DFT results

At the r2SCAN level, AgCu2AsTe4 (I-42m, no. 121) shows a unit cell volume of 448.3 Å³ and a number of atoms in the cell of 16.
At the PBE level, galena (PbS) (Fm-3m) shows a cell volume of 217.0 Å³ and a number of atoms in the cell of 8.
According to PBEsol, anatase TiO2 (I41/amd) has a cell volume V of 136.0 Å³, a number of formula units Z of 4 and a volume per atom of 11.33 Å³.
According to PBE, Lu5Y2Ir2S2 (Imm2, no. 44) has a volume of the conventional unit cell of 505.8 Å³ and a number of atoms in the cell of 22.
According to r2SCAN, NbSi (Pnma) has a unit-cell volume (8 atoms) of 122.9 Å³.
At the r2SCAN level, Li4AgCl6 (Cc, no. 9) shows a cell volume V (Z = 4) of 940.3 Å³.
According to SevenNet-0 (machine-learned potential), SiGe11 (C222, no. 21) has a cell volume of 560.7 Å³ and a number of formula units Z of 2.
According to rev-vdW-DF2, Li2ZrF6 (P-31m) has a unit-cell volume of 100.8 Å³, a number of formula units Z of 1 and a volume per atom of 11.20 Å³.
At the optB86b-vdW level, L1₂-ordered Pt3Ag shows a unit cell volume (Z = 1) of 62.68 Å³.
According to r2SCAN+rVV10, IrSb2O5 (Pc) has a unit-cell volume (80 atoms) of 994.4 Å³.
According to r2SCAN, Ni3Ga2Al (P212121, no. 19) has a unit cell volume (Z = 4) of 290.6 Å³.
At the vdW-DF3-opt2 level, CaSb2Te4 (R-3m) shows a unit cell volume (hexagonal axes, 21 atoms) of 684.4 Å³.